Simulation summary

C10H12Se4 in P21/c by r²SCAN+rVV10 shifted to the HSE06 gap => energy at which direct absorption first reaches 1 per micrometre 3.96 eV, calculated blueshift of the absorption onset from the bandgap 0.04 eV, energy at which direct absorption first reaches 10 per micrometre 4.60 eV, absorption coefficient at 589 nm from direct transitions 0.00 per μm, theoretical maximum power conversion efficiency of a 0.5 μm thick solar cell from direct absorption 0.0 %
Sr3Fe3Nb0.8Sb0.2Si2O14 in P321, statistically disordered mixed crystal by hybrid DFT (HSE06) => calculated VBM–CBM gap 4.09 eV
In4Ag2Ba3 in C2/m by DFT (r2SCAN) => hyperbolic window width 0.00 eV, mean imaginary dielectric constant ε₂ due to interband transitions at wavelengths of 800 to 2500 nm 26
Al4Y4O11 in P1, Ni substitutional on Al by the study of a defect in DD-RSH-CAM (with r²SCAN's lattice and size correction) => DD-RSH-CAM donor transition level below the conduction band minimum 2.92 eV, defect acceptor level above the VBM (DD-RSH-CAM) 0.88 eV, distance of the deepest charge transition level from the closer band edge, calculated with DD-RSH-CAM 0.99 eV
PbAs2O6 in P-31m by DFT (r2SCAN) => maximum phonon frequency 759 cm⁻¹, highest long-wavelength LO phonon frequency ωLO 756 cm⁻¹, average phonon frequency 405 cm⁻¹, first-moment Debye temperature 777 K, widest phononic band gap 16 cm⁻¹, zero-point vibrational energy (ZPVE) 75.3 meV per atom
B20 AlPd by DFT (PBEsol) => cell volume per atom 14.3 A^3/atom
As2Ga2AlSb5 in R3m by PET-OMAD-S (machine-learned potential) => cell volume per atom 30.5 A^3/atom
PdNiCo6 in Pm by DFT (PBEsol) => cell volume per atom 11.0 A^3/atom